formula & space group & case & functional & remark & result & expt. \\
\hline
VCr3B2 & Fmm2 & +1.6% uniaxial strain along [001] & HSE06 & - & frequency of the lowest Γ-point optical mode (negative values denote imaginary frequencies) -184.4 cm-1 & - \\
R-3m PdCoO2(0001) on I4/mmm WSi2(001), fit 4 & - & - & r2SCAN+rVV10 & - & W$_{sep}$ 5.65 J m⁻²; shortest interfacial contact distance 2.16 Å; ΔΦ (PdCoO$_2$ relative to WSi$_2$) -0.0880 eV & - \\
BaFeSn3 & I4mm & - & r2SCAN & - & density of states at the Fermi energy including spin-orbit interaction 0.33 per eV per atom & - \\
Zr$_{10}$RhSb$_5$ & I422 & - & r2SCAN & - & plasma frequency 2.04 eV; root mean square (RMS) electron velocity on the Fermi surface 2.32 ×10⁵ m/s; product of resistivity and mean free path 30.9 ×10⁻¹⁶ Ω m²; smallest intraband plasma frequency 1.36 eV; maximum plasma frequency 2.95 eV; ρ × λ (best axis) 16.4 ×10⁻¹⁶ Ω m² & - \\
Pd$_3$Sn$_2$S$_2$ & I2$_1$3 & Bi at the Sn position, site fraction 1/8 & HSE06 & - & substitution energy E$_{sub}$ 0.14 eV & - \\
LiSrZnF6 & P312 & (11-20) surface, 5.1 Å film & HSE12s & - & theoretical VBM–CBM gap 0.00 eV & - \\
Sr$_2$CuAu$_4$Al$_3$ & P-4m2 & - & r2SCAN & - & absorptive part of the interband relative permittivity at 3 eV 6.0; absorptive part of the interband relative permittivity at 5 eV 5.3 & - \\
LaPdGa4 & Cmcm & - & r2SCAN & - & ε$_1$ at 633 nm -12; imaginary dielectric function ε$_2$(633 nm) 26 & - \\
ZnMnZrS$_4$ & Imma & - & r2SCAN & - & highest spin moment in any atom-centred sphere 4.27 Bohr magnetons; altermagnetic stabilisation energy, min E$_{other}$ − min E$_{AM}$ -10 meV per magnetic atom & - \\
Nb3Ge & P42/n & - & r2SCAN & - & ρ 8.34 g/cm^3; signed distance to the hull of all other phases (positive above) 7 meV per atom; atomization energy per atom 6.17 eV/atom; D(E$_F$) 0.60 per eV per atom & Nb3Ge (β-W type, Pm-3n): density = 8.47 g/cm³ (X-ray density) \\
rhombohedral InGaAl2O6 & #148 & ε_[0001] = +1%, uniaxial & PBEsol & - & E$_{strained}$ − E$_{unstrained}$ 0.828 meV per atom; σ (uniaxial, tension positive) 2.505 GPa & - \\
SnS(100) with an IrSi(101) overlayer & - & - & r2SCAN+rVV10 & - & shortest interfacial contact distance 2.28 Å; interface dipole potential 1.02 eV & - \\
Mg$_2$Zn$_3$S$_2$O$_3$ & P1 & - & MACE-MPA-0+D3(BJ) (machine-learned potential) & - & formation energy from the elements -1.64 eV/atom & - \\
SnSiF$_6$ & C2/c & - & r2SCAN & without LO-TO splitting & maximum zone-center phonon frequency (no LO-TO splitting) 792 cm-1 & - \\
triiron aluminide & Fm-3m & -1% (111) biaxial strain & PET-OMat-S (machine-learned potential) & - & mean atomic volume 11.5 Å3/atom & - \\
NaAgMgBr$_4$ & Imma & - & r2SCAN+rVV10 shifted to the HSE06 gap & - & refractive index n$_a$ at 589 nm 1.86; b-axis refractive index at 589 nm 1.86; n$_c$(589 nm) 1.88 & - \\
Ra2CrNpO6 & Fm-3m & - & r2SCAN+U & - & theoretical VBM–CBM gap 1.04 eV & - \\
hexagonal yttrium oxysulfide & P-3m1 & Y vacancy, in the growth limit that most favours this defect & r2SCAN with HSE06 band edges & further charges may be stable & ΔE$_f$(q = +3) with the Fermi energy at the VBM 1.35 eV; ΔE$_f$(q = +2) with the Fermi energy at the VBM 3.31 eV; ΔE$_f$(q = +1) with the Fermi energy at the VBM 3.54 eV; ΔE$_f$(q = 0) with the Fermi energy at the VBM 5.43 eV; ΔE$_f$(q = -1) with the Fermi energy at the VBM 6.49 eV; ΔE$_f$(q = -3) with the Fermi energy at the VBM 8.63 eV & - \\
Tc5Si3 & I4/mcm & - & r2SCAN & - & r2SCAN electron-phonon resistivity at 300 K in the lowest-resistivity direction 96.02 μΩ·cm; maximum-to-minimum directional resistivity ratio from the r²SCAN functional 2.06; ρ$_{ph}$(77 K) from Ziman's formula with r2SCAN 23.92 μΩ·cm; r2SCAN relative temperature coefficient of the electron-phonon resistivity, d(ln ρ)/dT, at 300 K 0.362 % per K; Drude relaxation time at 300 K (r2SCAN) 3.9 fs; Drude plasma frequency calculated with r2SCAN 2.95 eV & - \\
Hf3Fe2Ir & P4/mmm & - & r2SCAN & - & volume dependence of the magnetic moment, ∂ln m/∂ln V 2.77; bulk modulus under hydrostatic loading 174 GPa & - \\
CaC2-type yttrium dicarbide & - & ε$_{biax}$ = +2% in the (001) plane, all other strains zero & SOGGA & without LO-TO splitting & maximum zone-center phonon frequency (no LO-TO splitting) 1641 cm-1 & - \\
Zr$_5$C$_4$ & R-3m & neutral C vacancy, C-rich growth conditions, 6c site at fractional coordinates (0, 0, 0.3) & r2SCAN & - & defect formation energy without geometry optimisation 2.19 eV & - \\
MnTa2O6 & P42/mnm & at 300 K & r2SCAN+U & - & 50% quantile of the κ$_L$-weighted phonon frequency distribution for a 100 nm grain size 86 cm-1; 90% quantile of the κ$_L$-weighted phonon frequency distribution for a 100 nm grain size 267 cm-1 & - \\
Sc6BTe5 & C2/m & - & r2SCAN & - & electric field gradient V$_{zz}$ at B 0.06 ×10²¹ V/m²; EFG asymmetry parameter η at the B site 0.58; B quadrupolar coupling constant C$_Q$ (absolute value) 0.055 MHz; position of the highest-frequency peak in the boron NQR spectrum 0.029 MHz & - \\
Nb$_2$Ni$_3$B$_2$ & Cmmm & - & r2SCAN & - & width of the hyperbolic frequency range 0.00 eV; mean interband ε″ (800–2500 nm) 49 & - \\
Y$_5$Si$_2$B$_8$ & P4/mbm & - & r2SCAN & - & shortest B–B distance 1.76 Å; shortest Si–Si distance 2.35 Å; shortest Y–B bond length 2.64 Å & - \\
FePt4 & R-3m & - & r2SCAN & - & bulk modulus K 247 GPa & - \\
Sr$_2$SnSe$_5$ & P2$_1$2$_1$2 & geometry optimized at the r²SCAN+rVV10 level & B3LYP & - & theoretical VBM–CBM gap 2.10 eV & - \\
NiAs-type MnSb & P63/mmc & - & r2SCAN & - & volume dependence of the magnetic moment, ∂ln m/∂ln V 0.71; bulk modulus under hydrostatic loading 53.3 GPa & - \\
OsSbSe & P21/c & - & HSE06 & - & theoretical minimum vertical gap between the valence and conduction bands 1.93 eV & - \\
ScHf$_3$C$_2$S$_2$ & P3m1 & - & HSEsol & - & electronic density of states near the Fermi level (within about 0.2 eV) 0.281 states/eV per atom & - \\
Ba$_2$Zn$_3$AlGe$_4$ & P-4m2 & - & r2SCAN & - & wavelength of the reflectance dip 710 nm; reflectance at the dip minimum 49 % & - \\